First-principles data

formula  space group  system  functional  remark  result
K3Lu(PO4)2  P21/m  at 300 K  r²SCAN  -  median group velocity of heat-carrying phonons along the direction of lowest thermal conductivity 1.5 km s⁻¹; median relaxation time τ of the heat carriers in the most thermally resistive direction 3.9 ps
Nb5As4  I4/m, #87  -  r²SCAN  -  avg. Bader vol. (Nb) 15.2 Å³; avg. Bader vol. (As) 23.5 Å³
FeCo6In3  P2_1/m, #11  -  r²SCAN  -  average volume per atom 13.7 A^3/atom
V4GaC2P  P-6m2  -  r²SCAN  -  DOS within ~0.2 eV of EF 0.501 states/eV per atom
Y5Sc4In4  I4/m, #87  -  r²SCAN  -  intraband plasma frequency 1.67 eV; root-mean-square Fermi velocity 2.05 ×10⁵ m/s; ρλ 39.6 ×10⁻¹⁶ Ω m²; minimum plasma frequency 1.49 eV; largest principal plasma frequency 1.98 eV; ρλ product along the best axis 28.6 ×10⁻¹⁶ Ω m²
Sr3MoO6  P2_1/c, #14  -  r²SCAN  -  dν/dP of the highest-wavenumber mode 5.5 cm-1/GPa; mode Grüneisen parameter γ of the highest optical phonon 0.84; lowest mode Grüneisen constant from 50 cm-1 upwards 0.3; incompressibility 116 GPa
fcc Ni(111)/rock-salt NaI(110)  -  -  r2SCAN+rVV10  this method failed a lab check: work of separation  interfacial work of separation 0.69 J m⁻²
BaLaCoNbO6  P1  -  r2SCAN+U  -  conduction-band density-of-states effective mass 4.7 m_0; 300 K effective density of conduction-band states NC 2.6e+20 cm⁻³; energy of the next same-spin conduction band above the lowest conduction band 0.29 eV; hole mass 4.8 m_0; m*_DOS,h 5.8 m_0; Nv at room temperature 3.5e+20 cm⁻³
Zn(0001)–Hf-ended SrHfO3(010) interface  -  -  r2SCAN+rVV10  this method failed a lab check: a work of adhesion's change between two substrates  interfacial work of separation 0.81 J m⁻²; interfacial work of adhesion (bounded above by 2γ of the metal) 0.81 J m⁻²; wetting angle 66 deg
InNbB2O6  Pmn21  electrons  HSE06 with spin–orbit coupling  -  600 K Seebeck coefficient when doped to 1e+18 carriers per cubic centimeter -600 μV/K; 600 K Seebeck coefficient when doped to 1e+19 carriers per cubic centimeter -403 μV/K; 600 K Seebeck coefficient when doped to 1e+20 carriers per cubic centimeter -223 μV/K; 600 K Seebeck coefficient when doped to 1e+21 carriers per cubic centimeter -112 μV/K
ordered Cd0.75Zn0.25Te  I-42m, #121  Te_Cd defect, site 4d at 0 0.5 0.25  r2SCAN+rVV10 with HSE06 band edges  -  number of singly occupied orbitals in the +2 charge state 0.00; number of singly occupied orbitals in the +1 charge state 1; number of singly occupied orbitals in the 0 charge state 0.00; number of singly occupied orbitals in the -1 charge state 1; number of singly occupied orbitals in the -2 charge state 0.00
Na4Mg4Pb3  Pmmm, #47  -  r²SCAN  -  ρ 4.41 g/cm³; signed distance to the hull of all other phases (positive above) 76 meV atom⁻¹; cohesive energy of the solid 1.94 eV/atom; total density of states (TDOS) at EF 0.19 per eV per atom
tetragonal yttrium oxide fluoride  P4/nmm, #129  -  an estimate of Ce³⁺'s light (r2SCAN+U ΔSCF and a learned potential's force constants, scaled to measurement)  -  estimated Ce³⁺ 5d→4f emission energy 3.32 eV
strontium hydride fluoride (SrHF)  P4/nmm, #129  (1 0 0) slab, 14.3 Å film  LDA  -  conduction band minimum below the vacuum level 1.42 eV
half-Heusler TiPtGe  -  (1 0 0) slab  the study of adsorption in HSE06 (starting from r2SCAN+rVV10's structures)  -  Ead of O using HSE06 -0.99 eV; Ead of S using HSE06 -1.59 eV; oxygen adsorption energy minus sulfur adsorption energy with the HSE06 hybrid functional 0.59 eV
AgPS2  R-3  -  r²SCAN  -  Ag-projected mean phonon frequency 65 cm⁻¹; P-projected mean phonon frequency 290 cm⁻¹; S-projected mean phonon frequency 238 cm⁻¹
CsNi2Se3  P-3m1, #164  -  r2SCAN+rVV10  -  electron eff. mass (ab plane) 0.43 m_0; c-axis electron effective mass 35 m_0
Y3AlSe6  Cmc21  -  r2SCAN+rVV10  -  energy above hull (E_hull) 2 meV atom⁻¹; cohesive energy of the solid 5.19 eV/atom; ρ 4.95 g/cm³
Mn3Pd2Au6  C2/m, #12  -  r²SCAN  -  avg. Bader vol. (Mn) 10.9 Å³; avg. Bader vol. (Pd) 15.9 Å³; avg. Bader vol. (Au) 20.8 Å³
ZrTiPt2Pd4  P4/mmm  -  EAM (force field)  -  alloy formation enthalpy from the P4/mmm parent compounds ZrPtPd2 and TiPtPd2 -10.14 meV atom⁻¹
Ga2Ge7  P31m, #157  -  r²SCAN  -  heat of formation 0.07 eV/atom
Na2C2O4N8·3H2O  C2, #5  -  HSE  -  optical dielectric constant 2.77; refractive index (RI) 1.66; birefringence δ 0.616; optical reflectivity at photon energies below Eg 0.062; electronic polarizability 22.9 Å³ per formula unit
Na3TmSi2O7  P6_3, #173  -  r2SCAN shifted to the HSE06 gap  4f levels left out  direct absorption onset at α = 1 μm⁻¹ 6.49 eV; theoretical blueshift of the absorption onset from the bandgap 0.75 eV; direct absorption onset at α = 10 μm⁻¹ 7.07 eV; direct optical absorption coefficient α at λ = 589 nm 0.00 per μm; limiting efficiency of a 0.5-micrometre-thick solar cell based on the direct absorption spectrum 0.0 %
Pt2Pd5Al  Pbam, #55  neutral N_i defect, 32-atom cell  HISS  -  DOS within ~0.4 eV of EF 0.523 states/eV per atom